First-principles data

[GGA-PBEsol] MgYCuAs2 (Cm): unit cell volume (Z = 2) = 200.3 Å³